Computed values

With DFT (r2SCAN), we obtain for potassium aluminum tantalum oxide (KAl₂TaO₆) (#12) a unit cell volume (Z = 4) of 436.0 Å³.
With optB88-vdW, we obtain for titanium iridium silicide (Ti₂IrSi₂) (#127) a volume of the unit cell (10 atoms) of 148.1 Å³.
With r2SCAN+rVV10, we obtain for C10H14CuN4O12 (P-1) a cell volume of 369.0 Å³ and a number of atoms in the cell of 41.
Calculations on the Nb-Pt-Ga compound Nb₆PtGa (#200) with PET-OMat-S (machine-learned potential) yield a unit cell volume of 140.6 Å³ and a number of formula units Z of 1.